First-principles data

In0.6875Al0.3125As0.625P0.375/In0.75Ga0.25P heterojunction, coherently strained to (001)-oriented InP by HSE06 with spin–orbit coupling -> electron barrier from the first layer into the second -0.084 eV, hole barrier from the first layer into the second 0.064 eV, calculated first layer's gap 1.358 eV, calculated second layer's gap 1.337 eV
AgTaO3/SrTiO3 heterojunction, coherently strained to (001)-oriented SrTiO3 by a dielectric-dependent hybrid with spin–orbit coupling (remark: this method failed a lab check: barrier for electrons) -> electron barrier from the first layer into the second -0.153 eV
Si0.25Ge0.75/Ge0.90625Sn0.09375 heterojunction, coherently strained to (001)-oriented Si0.25Ge0.75 by HSE06 with spin–orbit coupling -> electron barrier from the first layer into the second -0.040 eV, hole barrier from the first layer into the second -0.456 eV, calculated first layer's gap 0.925 eV, calculated second layer's gap 0.428 eV
GaAs0.125Sb0.875/InP on InP(001) by HSE06 with spin–orbit coupling -> electron barrier from the first layer into the second -0.453 eV, hole barrier from the first layer into the second 1.178 eV, calculated first layer's gap 0.659 eV, calculated second layer's gap 1.384 eV
BaTiO3/LaScO3 on BaSn0.5Ge0.5O3(001) by a dielectric-dependent hybrid with spin–orbit coupling (remark: this method failed a lab check: barrier for electrons) -> electron barrier from the first layer into the second 2.77 eV
GaAs0.5625Sb0.4375/In0.0625Al0.9375As heterojunction, coherently strained to (001)-oriented InP by HSE06 with spin–orbit coupling -> electron barrier from the first layer into the second 0.217 eV, hole barrier from the first layer into the second 0.752 eV, calculated first layer's gap 0.690 eV, calculated second layer's gap 1.66 eV
In0.8125Ga0.1875As0.6875P0.3125/In0.5625Al0.3125Ga0.125P heterojunction, coherently strained to (001)-oriented InP by HSE06 with spin–orbit coupling -> electron barrier from the first layer into the second 0.701 eV, hole barrier from the first layer into the second 0.365 eV, calculated first layer's gap 0.728 eV, calculated second layer's gap 1.79 eV
In0.625Ga0.375As/AlAs0.4375Sb0.5625 heterojunction, coherently strained to (001)-oriented InP by HSE06 with spin–orbit coupling -> electron barrier from the first layer into the second 0.974 eV, hole barrier from the first layer into the second -0.0304 eV, calculated first layer's gap 0.536 eV, calculated second layer's gap 1.48 eV
In0.25Al0.5625Ga0.1875As/In0.0625Al0.5Ga0.4375As heterojunction, coherently strained to (001)-oriented In0.25Al0.75As by HSE06 with spin–orbit coupling -> electron barrier from the first layer into the second 0.0470 eV, hole barrier from the first layer into the second -0.0822 eV, calculated first layer's gap 1.73 eV, calculated second layer's gap 1.69 eV
Al0.6875Ga0.3125N/AlN on Al0.5Ga0.5N(0001) by HSE06 with spin–orbit coupling -> electron barrier from the first layer into the second 0.550 eV, calculated first layer's gap 4.690 eV, calculated second layer's gap 5.356 eV
Al0.125Ga0.875P/AlP heterojunction, coherently strained to (001)-oriented AlP0.9375Sb0.0625 by HSE06 with spin–orbit coupling -> electron barrier from the first layer into the second -0.442 eV, hole barrier from the first layer into the second 0.554 eV, calculated first layer's gap 2.060 eV, calculated second layer's gap 2.173 eV
AlSb/In0.9375Al0.0625As heterojunction, coherently strained to (001)-oriented InAs by HSE06 with spin–orbit coupling -> electron barrier from the first layer into the second -1.282 eV, hole barrier from the first layer into the second 0.257 eV, calculated first layer's gap 1.419 eV, calculated second layer's gap 0.394 eV
GaAs0.125Sb0.875/AlAs0.125Sb0.875 heterojunction, coherently strained to (001)-oriented AlAs0.125Sb0.875 by HSE06 with spin–orbit coupling -> electron barrier from the first layer into the second 0.572 eV, hole barrier from the first layer into the second 0.491 eV, calculated first layer's gap 0.455 eV, calculated second layer's gap 1.518 eV
K0.5Na0.5TaO3/Sr0.5Pb0.5Zr0.5Ti0.5O3 on PbTiO3(001) by a dielectric-dependent hybrid with spin–orbit coupling (remark: this method failed a lab check: barrier for electrons) -> electron barrier from the first layer into the second 0.550 eV
In0.1875Ga0.8125As/Al0.375Ga0.625As heterojunction, coherently strained to (001)-oriented GaAs by HSE06 with spin–orbit coupling -> electron barrier from the first layer into the second 0.488 eV, hole barrier from the first layer into the second 0.304 eV, calculated first layer's gap 1.02 eV, calculated second layer's gap 1.81 eV
InAs/In0.8125Al0.1875As on In0.75Al0.25As(001) by HSE06 with spin–orbit coupling -> electron barrier from the first layer into the second 0.254 eV, hole barrier from the first layer into the second 0.154 eV, calculated first layer's gap 0.316 eV, calculated second layer's gap 0.723 eV
NaSbO3/BiGaO3 heterojunction, coherently strained to (001)-oriented LaGaO3 by a dielectric-dependent hybrid with spin–orbit coupling (remark: this method failed a lab check: barrier for electrons) -> electron barrier from the first layer into the second 1.53 eV
YGa0.75Sc0.25O3/YSc0.75Lu0.25O3 on SrTiO3(001) by a dielectric-dependent hybrid with spin–orbit coupling (remark: this method failed a lab check: barrier for electrons) -> electron barrier from the first layer into the second 0.535 eV
La0.5Y0.5ScO3/CaHf0.5Ge0.5O3 heterojunction, coherently strained to (001)-oriented SrTiO3 by a dielectric-dependent hybrid with spin–orbit coupling (remark: this method failed a lab check: barrier for electrons) -> electron barrier from the first layer into the second -0.217 eV
MgS/ZnSe heterojunction, coherently strained to (110)-oriented ZnSe by HSE06 with spin–orbit coupling -> electron barrier from the first layer into the second -0.594 eV, hole barrier from the first layer into the second -1.621 eV, calculated first layer's gap 4.539 eV, calculated second layer's gap 2.323 eV
Ge0.96875Sn0.03125/Si0.90625Sn0.09375 heterojunction, coherently strained to (001)-oriented Si0.5Ge0.5 by HSE06 with spin–orbit coupling -> electron barrier from the first layer into the second -0.436 eV, hole barrier from the first layer into the second 0.720 eV, calculated first layer's gap 0.555 eV, calculated second layer's gap 0.839 eV
Si/Ge heterojunction, coherently strained to (110)-oriented Si by HSE06 with spin–orbit coupling -> electron barrier from the first layer into the second 0.144 eV, hole barrier from the first layer into the second -1.09 eV, calculated first layer's gap 1.12 eV, calculated second layer's gap 0.173 eV; vs experiment: the interface of Si with Ge: conduction band offset 0.26 eV (in size, capacitance-voltage), valence band offset 0.83 eV (Ge's edge is the higher, (100) face, pseudomorphic, strained Ge on Si substrate, X-ray photoelectron spectroscopy)
Al0.125Ga0.875As/AlAs0.875Sb0.125 heterojunction, coherently strained to (001)-oriented GaAs by HSE06 with spin–orbit coupling -> electron barrier from the first layer into the second -0.030 eV, hole barrier from the first layer into the second 0.215 eV, calculated first layer's gap 1.439 eV, calculated second layer's gap 1.624 eV
Cd0.875Mg0.125S0.375Se0.625/Hg0.0625Mg0.9375S0.0625Se0.9375 heterojunction, coherently strained to (001)-oriented InP by HSE06 with spin–orbit coupling -> electron barrier from the first layer into the second 0.924 eV, hole barrier from the first layer into the second 0.423 eV, calculated first layer's gap 1.779 eV, calculated second layer's gap 3.125 eV
MgTe/Cd0.75Mg0.25Te heterojunction, coherently strained to (001)-oriented CdTe by HSE06 with spin–orbit coupling -> electron barrier from the first layer into the second -0.784 eV, hole barrier from the first layer into the second -0.508 eV, calculated first layer's gap 2.935 eV, calculated second layer's gap 1.643 eV
In0.3125Al0.6875N/Al0.5Ga0.5N heterojunction, coherently strained to (0001)-oriented GaN by HSE06 with spin–orbit coupling -> electron barrier from the first layer into the second 0.803 eV, calculated first layer's gap 2.908 eV, calculated second layer's gap 4.121 eV
InAs0.375P0.625/In0.8125Al0.1875As heterojunction, coherently strained to (110)-oriented AlSb by HSE06 with spin–orbit coupling -> electron barrier from the first layer into the second 0.013 eV, hole barrier from the first layer into the second -0.102 eV, calculated first layer's gap 0.421 eV, calculated second layer's gap 0.333 eV
Si0.03125Ge0.96875/Si0.625Ge0.375 heterojunction, coherently strained to (001)-oriented Si by HSE06 with spin–orbit coupling -> electron barrier from the first layer into the second -0.252 eV, hole barrier from the first layer into the second 0.626 eV, calculated first layer's gap 0.483 eV, calculated second layer's gap 0.856 eV
Si/Si0.96875Sn0.03125 heterojunction, coherently strained to (110)-oriented Si by HSE06 with spin–orbit coupling -> electron barrier from the first layer into the second -0.0280 eV, hole barrier from the first layer into the second -0.147 eV, calculated first layer's gap 1.12 eV, calculated second layer's gap 0.948 eV
In0.5625Al0.4375P/In0.375Ga0.625P heterojunction, coherently strained to (001)-oriented GaAs by HSE06 with spin–orbit coupling -> electron barrier from the first layer into the second -0.005 eV, hole barrier from the first layer into the second -0.247 eV, calculated first layer's gap 2.203 eV, calculated second layer's gap 1.951 eV
In0.3125Ga0.6875As/Al0.8125Ga0.1875As0.75Sb0.25 heterojunction, coherently strained to (001)-oriented GaAs by HSE06 with spin–orbit coupling -> electron barrier from the first layer into the second 0.435 eV, hole barrier from the first layer into the second 0.106 eV, calculated first layer's gap 0.878 eV, calculated second layer's gap 1.42 eV
Al0.75Ga0.25Sb/AlAs0.125Sb0.875 heterojunction, coherently strained to (001)-oriented GaSb by HSE06 with spin–orbit coupling -> electron barrier from the first layer into the second -0.027 eV, hole barrier from the first layer into the second 0.185 eV, calculated first layer's gap 1.350 eV, calculated second layer's gap 1.508 eV